Computed values

Q: What does PET-OMat-S (machine-learned potential) give for aluminum scandium indium nitride (AlSc₂In₃N₆) (No. 156)?
A: The volume of the conventional unit cell is 141.2 Å³ and the number of formula units Z is 1.

Q: What does r²SCAN+rVV10 give for barium cadmium selenide (BaCdSe₂) (No. 62)?
A: The volume of the unit cell is 472.8 Å³, the number of atoms in the cell is 16 and the volume per atom is 29.55 Å³.

Task: estimate the GGA-PBE result for VMo4 (Fmmm).
Answer: cell volume V (20 atoms) 305.5 Å³

Q: What does GGA-PBEsol give for CaMg2Pt (Pnma)?
A: The unit cell volume is 350.2 Å³ and the number of formula units Z is 4.

Task: estimate the r²SCAN result for sodium zinc chloride (Na₂ZnCl₄) (No. 121).
Answer: unit-cell volume 427.7 Å³ and number of atoms in the cell 14

Q: What does rigid-ion Morse (force field) give for rock-salt CaO (Fm-3m)?
A: The unit-cell volume is 108.9 Å³, the number of atoms in the cell is 8 and the volume per atom is 13.61 Å³.

Q: What does r²SCAN+rVV10 give for cesium sodium iodide (CsNa₂I₃) (No. 71)?
A: The volume of the unit cell is 498.1 Å³ and the number of atoms in the cell is 12.

Q: What does r²SCAN give for Sc3SbN2 (P63/mmc)?
A: The unit cell volume (Z = 2) is 179.2 Å³.